Computed values

| Crystal | Symmetry | Case | Functional | Softest optical mode frequency at q = 0 (negative if unstable) [cm⁻¹] |
|---|---|---|---|---|
| tetragonal Ta8Si3C | No. 89 | - | DFT-HSE06 | -72.23 |
| tetragonal NbRh2Al3 | No. 123 | (001) biaxial strain, ε = +2% | DFT-HSE06 | 111.2 |
| tetragonal Y4Au3Li | No. 123 | biaxially strained by +2.4% in the (001) plane, cell otherwise fixed | DFT-r2SCAN | 28.85 |
| hexagonal Tl2Ag2SeTe | No. 187 | - | MACE-MPA-0 (machine-learned potential) | 15.84 |